Simulation summary

Mg7In4Sn (P-3m1, #164) by r²SCAN → unscreened plasma energy of the conduction electrons 7.16 eV, smallest eigenvalue of the unscreened plasma frequency tensor 5.48 eV, lowest volume plasmon energy Ep 11.52 eV, −ε1/ε2 at 633 nm 1.6, absorptance averaged over the solar spectrum in the opaque limit 16 %, T_lum (film thickness 10 nm) 17 %
Zr4RhPt (Cmmm, #65) by r²SCAN → unscreened plasma energy of the conduction electrons 4.69 eV, smallest eigenvalue of the unscreened plasma frequency tensor 4.56 eV, lowest volume plasmon energy Ep 13.18 eV, −ε1/ε2 at 633 nm 0.26, absorptance averaged over the solar spectrum in the opaque limit 38 %, T_lum (film thickness 10 nm) 19 %
CaCuGe3 (C2/m, #12) by r²SCAN → unscreened plasma energy of the conduction electrons 4.42 eV, smallest eigenvalue of the unscreened plasma frequency tensor 2.45 eV, lowest volume plasmon energy Ep 14.99 eV, absorptance averaged over the solar spectrum in the opaque limit 40 %, T_lum (film thickness 10 nm) 24 %, spectral width of the hyperbolic regime 0.00 eV
Hf3Ga5 (Cmcm, #63) by r²SCAN → unscreened plasma energy of the conduction electrons 3.36 eV, smallest eigenvalue of the unscreened plasma frequency tensor 3.20 eV, lowest volume plasmon energy Ep 15.77 eV, absorptance averaged over the solar spectrum in the opaque limit 45 %, T_lum (film thickness 10 nm) 21 %, spectral width of the hyperbolic regime 0.00 eV
Sr3Zn3Si (C2/m, #12) by r²SCAN → unscreened plasma energy of the conduction electrons 2.67 eV, smallest eigenvalue of the unscreened plasma frequency tensor 1.79 eV, lowest volume plasmon energy Ep 10.98 eV, −ε1/ε2 at 633 nm 0.08, absorptance averaged over the solar spectrum in the opaque limit 47 %, T_lum (film thickness 10 nm) 38 %
Lu3Ir2Ge3 (Cmcm, #63) by r²SCAN → unscreened plasma energy of the conduction electrons 3.20 eV, smallest eigenvalue of the unscreened plasma frequency tensor 2.45 eV, lowest volume plasmon energy Ep 17.38 eV, absorptance averaged over the solar spectrum in the opaque limit 50 %, T_lum (film thickness 10 nm) 34 %, spectral width of the hyperbolic regime 0.00 eV
LaNi2P4 (I4/mmm, #139) by r²SCAN → unscreened plasma energy of the conduction electrons 3.37 eV, smallest eigenvalue of the unscreened plasma frequency tensor 2.66 eV, lowest volume plasmon energy Ep 15.82 eV, absorptance averaged over the solar spectrum in the opaque limit 52 %, T_lum (film thickness 10 nm) 28 %, spectral width of the hyperbolic regime 0.00 eV
HfRuC (P-62m, #189) by r²SCAN → unscreened plasma energy of the conduction electrons 4.13 eV, smallest eigenvalue of the unscreened plasma frequency tensor 1.82 eV, lowest volume plasmon energy Ep 16.34 eV, absorptance averaged over the solar spectrum in the opaque limit 49 %, T_lum (film thickness 10 nm) 20 %, spectral width of the hyperbolic regime 0.39 eV
PtCu2Au5 (Pbam, #55) by r²SCAN → unscreened plasma energy of the conduction electrons 6.29 eV, smallest eigenvalue of the unscreened plasma frequency tensor 6.14 eV, −ε1/ε2 at 633 nm 0.72, absorptance averaged over the solar spectrum in the opaque limit 30 %, T_lum (film thickness 10 nm) 31 %, spectral width of the hyperbolic regime 0.00 eV
Pd2Ag2Al (I4/mmm, #139) by r²SCAN → unscreened plasma energy of the conduction electrons 6.76 eV, smallest eigenvalue of the unscreened plasma frequency tensor 6.34 eV, −ε1/ε2 at 633 nm 0.91, absorptance averaged over the solar spectrum in the opaque limit 26 %, T_lum (film thickness 10 nm) 40 %, spectral width of the hyperbolic regime 0.00 eV
CaPd2Ag3 (P6/mmm, #191) by r²SCAN → unscreened plasma energy of the conduction electrons 5.54 eV, smallest eigenvalue of the unscreened plasma frequency tensor 5.37 eV, lowest volume plasmon energy Ep 6.64 eV, −ε1/ε2 at 633 nm 0.60, absorptance averaged over the solar spectrum in the opaque limit 37 %, T_lum (film thickness 10 nm) 44 %
Ni10Ga6B (P-31m, #162) by r²SCAN → unscreened plasma energy of the conduction electrons 3.95 eV, smallest eigenvalue of the unscreened plasma frequency tensor 3.75 eV, lowest volume plasmon energy Ep 17.08 eV, −ε1/ε2 at 633 nm 0.09, absorptance averaged over the solar spectrum in the opaque limit 45 %, T_lum (film thickness 10 nm) 32 %
Zr6Ti12O (R-3m, #166) by r²SCAN → unscreened plasma energy of the conduction electrons 2.52 eV, smallest eigenvalue of the unscreened plasma frequency tensor 2.37 eV, lowest volume plasmon energy Ep 9.29 eV, −ε1/ε2 at 633 nm 0.03, absorptance averaged over the solar spectrum in the opaque limit 39 %, T_lum (film thickness 10 nm) 17 %
La3CrC3 (Cmcm, #63) by r²SCAN → unscreened plasma energy of the conduction electrons 2.45 eV, smallest eigenvalue of the unscreened plasma frequency tensor 1.78 eV, lowest volume plasmon energy Ep 11.88 eV, absorptance averaged over the solar spectrum in the opaque limit 57 %, T_lum (film thickness 10 nm) 33 %, spectral width of the hyperbolic regime 0.06 eV
La2NiGa4Sn2 (I4/mmm) by r²SCAN → unscreened plasma energy of the conduction electrons 3.98 eV, smallest eigenvalue of the unscreened plasma frequency tensor 3.79 eV, lowest volume plasmon energy Ep 13.59 eV, −ε1/ε2 at 633 nm 0.39, absorptance averaged over the solar spectrum in the opaque limit 34 %, T_lum (film thickness 10 nm) 21 %
Ta2CuP (P21/m, #11) by r²SCAN → unscreened plasma energy of the conduction electrons 2.78 eV, smallest eigenvalue of the unscreened plasma frequency tensor 2.48 eV, lowest volume plasmon energy Ep 20.57 eV, absorptance averaged over the solar spectrum in the opaque limit 44 %, T_lum (film thickness 10 nm) 21 %, spectral width of the hyperbolic regime 0.00 eV